Calculated properties

Ga₂₁Ni₁₀Y₄ (#12) | DFT (r2SCAN) | elastic stiffness C44 78.3 GPa | elastic stiffness C55 63.3 GPa | elastic stiffness C66 65.2 GPa | elastic stiffness C15 12.6 GPa | elastic stiffness C25 -11.9 GPa | elastic stiffness C35 -2.1 GPa
Ni3Fe4(PO4)6 (P-1), (01-1) surface, ending in O (out of NiO2) over NiO (out of NiO2) and PO2, from the bulk band edges | r2SCAN+U | VBM depth below vacuum 7.91 eV
C₁₆H₁₄CoN₈ (#14) | r2SCAN+rVV10 shifted to the HSE06 gap | direct absorption onset at α = 1 μm⁻¹ 3.88 eV | calculated absorption edge offset above E_g 0.24 eV | direct absorption onset at α = 10 μm⁻¹ 5.29 eV | coefficient of direct absorption for 589 nm light 0.00 per μm | theoretical maximum power conversion efficiency of a 0.5 μm thick solar cell from direct absorption 0.1 %
hexagonal ZrB₂ (10-11) grown on hexagonal BeO (11-20) | r2SCAN+rVV10 (remark: this method failed a lab check: work of separation) | ideal work of separation (W_sep) 0.50 J m⁻²
NbLiCs₂S₄ (#2) | r2SCAN+rVV10 | magnitude of C_Q(Nb) 19.5 MHz | highest zero-field quadrupole resonance frequency of the Nb nuclei 3.16 MHz
Pd₃Sr₂O₈ (#166) | DFT (r2SCAN) | Fröhlich α (electrons) 1.71 | electron polaron binding energy 100 meV | conduction-band polaron mass 2.9 m_0 | dimensionless Fröhlich hole–phonon coupling constant 1.85 | polaron binding energy for holes 109 meV | polaron-renormalized hole effective mass 3.9 m_0
Ga₆CuLa (#123) | DFT (r2SCAN) | elastic stiffness C11 123 GPa | elastic stiffness C12 62.7 GPa | elastic stiffness C13 53.4 GPa | elastic stiffness C33 170 GPa | elastic stiffness C44 54.3 GPa | elastic stiffness C66 44.6 GPa
CrRb₂F₅ (#62), evaluated at temperature T = 300 K | r2SCAN+U | cubic force at classical thermal amplitudes (% of harmonic) 22 | percent 4-phonon contribution to τ⁻¹ of heat-carrying phonons 16 | Wigner coherence term as a percentage of total κ_L 29
C17H15ClO2 (P21) | r2SCAN+rVV10 | m_e* 7.00 m_0
GaAlPtNiZr₈ (#75), 2:2 superlattice | hybrid DFT (HSE06) | volume per atom 20.0 Å3/atom
ZnAuMg (#107) | DFT (r2SCAN) | volume per atom 16.5 Å3/atom
ZnBaB₂O₅ (#5) | DFT (r2SCAN) | lattice thermal conductivity κ_a at 300 K from r2SCAN BTE calculations 4.33 W/mK | lattice contribution to the thermal conductivity along b at 300 K (Boltzmann transport, r2SCAN meta-GGA) 2.68 W/mK | r2SCAN BTE lattice thermal conductivity along c at 300 K 2.26 W/mK | r2SCAN BTE mean free path Λ_50 at 50% thermal conductivity accumulation at 300 K 24.9 nm | κ_L (avg., isotopically pure, 300 K, r2SCAN-BTE) 3.05 W/mK | 4ph scattering rate Γ_4ph normalised by the total rate for heat-carrying modes at 300 K (BTE with r2SCAN force constants) 19.3 %